Simulation summary

Compound & Symmetry & Functional & Maximum distance from Cd to its first-shell neighbors [Å] \\
\hline
Au2CdGeS4 & Pmn21 & DFT-r2SCAN & 2.977 \\